Ti10Hg7N6 (space group #194)
functional: r2SCAN
net moment per formula unit: 0.00 μB

MnAl31O47F (space group P1)
functional: r2SCAN
remark: the magnetic order is undecided
net moment per formula unit: 5.00 μB

CaCdO2 (space group #141)
functional: r2SCANh
net moment per formula unit: 0.00 μB

NiPtP4 (space group #14)
functional: r2SCAN
net moment per formula unit: 0.00 μB

Li2Al2SiO6 (space group #21)
functional: r2SCAN
net moment per formula unit: 0.00 μB

LiMgPO4 (space group Cmcm)
functional: r2SCAN
net moment per formula unit: 0.00 μB

LaCu5S4 (space group #13)
functional: PBE
net moment per formula unit: 0.00 μB

Cu4NiS4 (space group #121)
functional: r2SCAN
net moment per formula unit: 0.00 μB

Zr2CuSb3 (space group #115)
functional: PBEsol
net moment per formula unit: 0.00 μB

LaB2C4 (space group C2/c)
functional: r2SCAN
net moment per formula unit: 0.00 μB

Ba2Bi4O9 (space group #8)
functional: r2SCAN
net moment per formula unit: 0.00 μB

IrBO3 (space group #167)
functional: HSE06
net moment per formula unit: 0.00 μB